1. triclinic La5 Mg1 O16 Re3 [P-1, No. 2]: r²SCAN volume of the unit cell 322.0 Å³, number of atoms in the cell 25, volume per atom 12.88 Å³
2. FeBiO3 [Pm-3m]: GGA-PBEsol volume of the unit cell (Z = 1) 54.68 Å³
3. tetragonal Co2 Sn2 Th1 Y1 [P4/nmm, No. 129]: r²SCAN volume of the unit cell (Z = 2) 271.7 Å³, volume per atom 22.64 Å³
4. rhombohedral In1 Sb2 Sc1 Te6 [R3m, No. 160]: DFT-LDA volume of the unit cell (hexagonal axes) 905.4 Å³, number of atoms in the cell 30
5. D1a WNi4: HSE volume of the unit cell 113.0 Å³, number of formula units Z 2, volume per atom 11.30 Å³
6. monoclinic Al3 Co1 O6 [Pc, No. 7]: r²SCAN volume of the unit cell (Z = 2) 170.0 Å³
7. monoclinic Ge1 Mg7 O64 Zn56 [Cm, No. 8]: r²SCAN volume of the unit cell (256 atoms) 3039 Å³, volume per atom 11.87 Å³
8. rhombohedral Ba2 O8 Sr1 V2 [R-3m, No. 166]: PET-OMAD-S+D3(BJ) (machine-learned potential) volume of the unit cell (hexagonal axes, 39 atoms) 572.4 Å³
9. NaCsTe [P4/nmm]: PET-OMAD-S (machine-learned potential) volume of the unit cell (Z = 2) 249.4 Å³
10. cubic Ba1 P1 Rb1 [F-43m, No. 216]: r²SCAN volume of the unit cell (Z = 4) 472.2 Å³
11. MoB [I41/amd]: r²SCAN volume of the unit cell 164.6 Å³, number of formula units Z 8
12. tetragonal Ca3 Hg2 Sn2 Sr1 [P-4m2, No. 115]: PET-MAD-S 1.6 (machine-learned potential) volume of the unit cell 232.1 Å³, number of atoms in the cell 8
13. monoclinic As2 Ge1 Si1 [Pm, No. 6]: r²SCAN volume of the unit cell (32 atoms) 1406 Å³, volume per atom 43.95 Å³
14. trigonal Ba1 Co1 La2 [P-3m1, No. 164]: HISS volume of the unit cell (4 atoms) 151.1 Å³, volume per atom 37.78 Å³
15. orthorhombic In3 Pt3 Sc2 Zr1 [Amm2, No. 38]: PET-OMAD-S (machine-learned potential) volume of the unit cell 342.0 Å³, number of atoms in the cell 18
16. tetragonal Hf1 Nb1 O6 Sr2 [I4/m, No. 87]: SevenNet-l3i5 (machine-learned potential) volume of the unit cell 274.6 Å³, number of formula units Z 2, volume per atom 13.73 Å³
17. orthorhombic ZnGeAs2 (zinc germanium diarsenide) [Pna21, No. 33]: PBE+D3 volume of the unit cell 375.3 Å³, number of atoms in the cell 16
18. monoclinic MnP2O6 (manganese(II) metaphosphate) [C2/c, No. 15]: r2SCAN+U volume of the unit cell (36 atoms) 436.3 Å³
19. tetragonal Ag1 Fe8 [I4/mmm, No. 139]: GGA-PBEsol volume of the unit cell (Z = 2) 215.3 Å³
20. trigonal Ge2 Sb1 Sc1 Te5 [P3m1, No. 156]: DFT-LDA volume of the unit cell (9 atoms) 244.9 Å³, volume per atom 27.21 Å³
21. triclinic C11H15BO3 [P-1, No. 2]: r2SCAN+rVV10 volume of the unit cell 520.8 Å³, number of atoms in the cell 60, volume per atom 8.680 Å³
22. orthorhombic Ba1 Fe2 Ga5 [Immm, No. 71]: r²SCAN volume of the unit cell 306.7 Å³, number of formula units Z 2
23. β-Ti3Au [Pm-3n]: GGA-PBE volume of the unit cell (8 atoms) 133.3 Å³
24. orthorhombic As1 Pd1 S1 [Pmn21, No. 31]: r²SCAN volume of the unit cell (6 atoms) 110.8 Å³